DFT results

When Mg₅ZnS₃Se₃ (R3) is calculated with GGA-PBEsol, the unit cell volume (hexagonal axes) is 851.6 Å³ and the number of formula units Z is 3.
When Sb₃Al₂P₄As (R3m) is calculated with r²SCAN, the unit cell volume (hexagonal axes) is 858.7 Å³ and the number of formula units Z is 3.
We ran r²SCAN on RuPd₂Ni₃Si₃ (Amm2) and found that its unit-cell volume is 221.4 Å³, its number of formula units Z is 2 and its volume per atom is 12.30 Å³.
When CsTlTiF₆ (P3m1) is calculated with GGA-PBEsol, the unit-cell volume is 162.0 Å³, the number of formula units Z is 1 and the volume per atom is 18.00 Å³.
We ran LDA on Nb₃N₂ (R3̄c) and found that its volume of the unit cell (hexagonal axes) is 366.7 Å³ and its number of atoms in the cell is 30.
When YMn₂₆Co₂₇ (Pm3̄m) is calculated with r²SCAN, the unit-cell volume (Z = 1) is 632.9 Å³.
When AgCuO₂ (C2/m) is calculated with r2SCAN+U+rVV10, the volume of the conventional unit cell (Z = 2) is 92.32 Å³.
We ran r2SCAN+rVV10 on NbMo₄Cr (P4/mmm) and found that its unit-cell volume is 91.33 Å³ and its number of formula units Z is 1.
When 27R-SiC (R3m) is calculated with Vashishta (force field), the cell volume (hexagonal axes, 54 atoms) is 556.2 Å³ and the volume per atom is 10.30 Å³.
We ran r²SCAN on scandium antimonide (ScSb) (Pm3̄m) and found that its unit cell volume is 47.44 Å³ and its number of atoms in the cell is 2.
We ran r²SCAN on cesium titanium iodide (Cs₂TiI₆) (Fm3̄m) and found that its unit cell volume is 1578 Å³ and its number of atoms in the cell is 36.
When merenskyite (palladium ditelluride) is calculated with r²SCAN, the conventional cell volume is 75.34 Å³ and the number of formula units Z is 1.
When Ti₂ZrMoC₄ (C2/m) is calculated with GGA-PBEsol, the unit cell volume (16 atoms) is 169.5 Å³.
When Ga₂Al₂As₃Sb (Cmm2) is calculated with GFN1-xTB (tight binding), the unit cell volume is 382.5 Å³, the number of formula units Z is 2 and the volume per atom is 23.91 Å³.
When SrAg₄Au (P6̄m2) is calculated with GGA-PBEsol, the conventional cell volume (6 atoms) is 124.6 Å³.
When YSc₂InN₄ (P2/m) is calculated with HSE, the unit cell volume is 99.49 Å³, the number of atoms in the cell is 8 and the volume per atom is 12.44 Å³.
We ran GGA-PBEsol on Zr₂V₂B₃ (C2/m) and found that its cell volume (14 atoms) is 186.6 Å³ and its volume per atom is 13.33 Å³.
We ran PET-MAD-S 1.6 (machine-learned potential) on La2TeS (R3m) and found that its unit-cell volume (hexagonal axes, 12 atoms) is 356.7 Å³.
When Mn2Pd9Te (P4/mmm) is calculated with r²SCAN, the cell volume is 185.5 Å³ and the number of atoms in the cell is 12.
When Pb₂VO₂(SeO₃)₂Cl (P2₁) is calculated with vdW-DF-cx, the conventional cell volume is 434.6 Å³, the number of formula units Z is 2 and the volume per atom is 15.52 Å³.
We ran SevenNet-l3i5 (machine-learned potential) on Ba₃HfTi₂O₉ (P3̄m1) and found that its unit cell volume (Z = 1) is 205.2 Å³ and its volume per atom is 13.68 Å³.
When NaSrNbVO₆ (I4₁22) is calculated with r²SCAN, the unit-cell volume is 945.6 Å³, the number of formula units Z is 8 and the volume per atom is 11.82 Å³.
When MgZn₃C₄N₈ (R3̄m) is calculated with GGA-PBEsol, the volume of the unit cell (hexagonal axes) is 507.4 Å³ and the number of formula units Z is 3.
When Ag₂CdSnTeS₂Se (Cm) is calculated with PET-OMat-S+D3(BJ) (machine-learned potential), the cell volume is 431.9 Å³ and the number of formula units Z is 2.
We ran r²SCAN on lead scandium antimonate (Pb₂ScSbO₆) (R3) and found that its unit cell volume (hexagonal axes, Z = 3) is 403.8 Å³.
When sodium hexafluorozirconate (Na₂ZrF₆) (P3̄1m) is calculated with GGA-PBEsol, the volume of the unit cell (Z = 1) is 126.2 Å³ and the volume per atom is 14.02 Å³.
We ran GGA-PBEsol on KCd₂InSe₄ (I4̄2m) (remark: doubtful: it relaxed to a cell whose proportions differ from the given one's by over 8%) and found that its unit cell volume is 491.2 Å³ and its number of atoms in the cell is 16.
We ran r2SCAN+D4 on AsBrCl₄ (Pmmn) and found that its volume of the unit cell is 351.4 Å³ and its number of atoms in the cell is 12.
We ran r²SCAN on OsIr (P6̄m2) and found that its unit-cell volume is 28.20 Å³ and its number of formula units Z is 1.
We ran GGA-PBEsol on zirconium disulfide (ZrS₂) (Pca2₁) and found that its unit-cell volume (12 atoms) is 233.4 Å³.
When Cu2SiSeS3 (P1) is calculated with PET-OMAD-S (machine-learned potential), the unit cell volume is 130.5 Å³ and the number of atoms in the cell is 7.
When alpha-lithium aluminum oxide is calculated with GGA-PBEsol, the unit cell volume (hexagonal axes) is 97.97 Å³, the number of atoms in the cell is 12 and the volume per atom is 8.164 Å³.